Calculated properties

| Formula | Symmetry | Theory | Result |
|---|---|---|---|
| monoclinic CsRb2Ir3O6 | #8 | GGA-PBEsol | cell volume 339.9 Å³; number of formula units Z 2 |
| orthorhombic TaPd2 | #71 | GGA-PBEsol | unit cell volume 91.59 Å³; number of formula units Z 2 |
| hexagonal Mn2Ge | #189 | r²SCAN | volume of the unit cell 126.9 Å³; number of formula units Z 3 |
| orthorhombic TiNbWAl | #35 | HSE12s+SOC | unit-cell volume (Z = 2) 130.6 Å³ |
| orthorhombic calcium zirconium trioxide | #62 | MACE-MPA-0 (machine-learned potential) | unit cell volume (20 atoms) 267.2 Å³ |
| orthorhombic KScZr2O6 | #25 | MACE-MPA-0 (machine-learned potential) | cell volume 149.1 Å³; number of formula units Z 1; volume per atom 14.91 Å³ |
| monoclinic Li3CoF5 | #4 | r2SCAN+U | unit-cell volume (Z = 4) 333.4 Å³; volume per atom 9.260 Å³ |
| hexagonal Zr4W3Mo3Si2 | #187 | r²SCAN | conventional cell volume 210.5 Å³; number of formula units Z 1; volume per atom 17.54 Å³ |
| monoclinic lithium metavanadate (LiVO3) | #15 | MACE-MPA-0 (machine-learned potential) | unit-cell volume (40 atoms) 658.4 Å³; volume per atom 16.46 Å³ |
| orthorhombic ScTiN2 | #59 | GGA-PBE | cell volume 83.36 Å³; number of formula units Z 2 |
| cubic CoNiBeSi | #216 | r²SCAN | unit cell volume (Z = 4) 155.4 Å³ |
| cubic Sr3MgN | #221 | optB88-vdW | cell volume 152.5 Å³; number of atoms in the cell 5 |
| ZrCl4 | P2/c | PET-OMat-S+D3(BJ) (machine-learned potential) | cell volume V (10 atoms) 276.6 Å³ |
| triclinic CaGeTe2 | #1 | PET-MAD-S 1.6 (machine-learned potential) | conventional cell volume (Z = 1) 123.3 Å³ |
| trigonal ordered Hf1.5Zr1.5C2 | #156 | MACE-MPA-0 (machine-learned potential) | cell volume V 155.8 Å³; number of atoms in the cell 10; volume per atom 15.58 Å³ |
| Si | P43212 | GFN1-xTB (tight binding) | unit cell volume (12 atoms) 242.6 Å³ |
| hexagonal PdBaAs | #187 | PET-OMAD-S (machine-learned potential) | unit cell volume (3 atoms) 76.34 Å³ |
| triclinic Y3PdPt | #2 | r²SCAN | cell volume V 256.8 Å³; number of atoms in the cell 10; volume per atom 25.68 Å³ |
| rhombohedral Mg2LaTaO6 | #148 | HSE | cell volume V (hexagonal axes) 383.9 Å³; number of formula units Z 3 |
| dhcp copper | - | GGA-PBEsol | unit cell volume 45.81 Å³; number of atoms in the cell 4 |
| tetragonal CuCd2GaS4 | #121 | GGA-PBEsol | cell volume 342.8 Å³; number of formula units Z 2; volume per atom 21.43 Å³ |
| monoclinic TiTaVSi6 | #3 | DFT-LDA | volume of the unit cell 119.6 Å³; number of atoms in the cell 9 |
| Cu2SnS3 | C2 | r2SCAN+rVV10 | unit cell volume 712.1 Å³; number of atoms in the cell 36 |
| Mo2Co3Pt4 | C2/m | PET-OMat-S (machine-learned potential) | cell volume 250.4 Å³; number of atoms in the cell 18; volume per atom 13.91 Å³ |